First-principles data

RuRh3ZnAl3 (space group R-3m) by DFT-r2SCAN -> cell volume (hexagonal axes) 317.0 Å³, number of atoms in the cell 24
orthorhombic Ga3BNAs3 (space group Amm2) by PET-MAD-S 1.6 (machine-learned potential) -> cell volume 276.5 Å³, number of atoms in the cell 16, volume per atom 17.28 Å³
Li2GaAlS4 (space group I-4) by DFT-HSE06 -> cell volume 319.5 Å³, number of atoms in the cell 16
tetragonal Ti4RhAg (space group P4/mmm) by DFT-r2SCAN -> cell volume 97.45 Å³, number of formula units Z 1
CsCl-type caesium iodide by DFT-PBE -> cell volume (Z = 1) 101.7 Å³
monoclinic CsSrFe4As4 (space group C2/m) by SevenNet-l3i5 (machine-learned potential) -> cell volume 399.6 Å³, number of atoms in the cell 20
hexagonal titanium(III) nitride (space group P63/mmc) by DFT (LDA) -> cell volume (Z = 2) 36.40 Å³
monoclinic LiPr2BN2Te2 (space group C2) by r²SCAN+rVV10 -> cell volume (32 atoms) 706.6 Å³, volume per atom 22.08 Å³